orthorhombic PtRb$_{2}$Se$_{2}$ (No. 71) / r²SCAN+rVV10 / nearest-neighbour bond length d(Pt–Se): 2.49 Å / nearest-neighbour bond length d(Rb–Se): 3.45 Å
cubic PdNi$_{4}$W (No. 216) / r²SCAN / minimum Ni–Ni interatomic distance: 2.32 Å / nearest-neighbour bond length d(Ni–Pd): 2.72 Å / nearest-neighbour bond length d(W–Ni): 2.72 Å